Calculations on Sc2TiAuO [P4/mmm] with r²SCAN yield a theoretical energy gap including spin-orbit interaction of 0.00 eV.
Calculations on La2YHfN4 [P2/m] with r²SCAN yield a theoretical energy gap including spin-orbit interaction of 0.00 eV.
With r²SCAN, we obtain for Ir2TiGe [I4/mmm] a theoretical energy gap including spin-orbit interaction of 0.00 eV.
Calculations on the random-alloy phase of CdTeSe (Se fraction 0.257) [F-43m] with HSE yield a theoretical energy gap including spin-orbit interaction of 1.23 eV and a theoretical E_g bowing factor of 0.50 eV.
With r²SCAN, we obtain for Ba2RhIr [Amm2] a theoretical energy gap including spin-orbit interaction of 0.00 eV.
With r²SCAN, we obtain for Ac2PaN4 [Pbam] a theoretical energy gap including spin-orbit interaction of 0.00 eV.
Calculations on Y3Cu4Sn4 [Immm] with r²SCAN yield a theoretical energy gap including spin-orbit interaction of 0.00 eV.
With r²SCAN, we obtain for HfZrIn [I4mm] a theoretical energy gap including spin-orbit interaction of 0.00 eV.
Calculations on La4Cu3Bi8 [P-4m2] with r2SCAN+rVV10 yield a theoretical energy gap including spin-orbit interaction of 0.00 eV.
Calculations on LaCoAuGe2 [I-4m2] with r²SCAN yield a theoretical energy gap including spin-orbit interaction of 0.00 eV.
With r²SCAN, we obtain for Pd8Bi [I4/mmm] a theoretical energy gap including spin-orbit interaction of 0.00 eV.
Calculations on the random-alloy phase of W(S0.7435O0.2565)2 [R3m] with HSE yield a theoretical energy gap including spin-orbit interaction of 1.67 eV, a theoretical minimum direct band gap over the sampled k-points of 2.59 eV and a theoretical E_g bowing factor of -0.44 eV.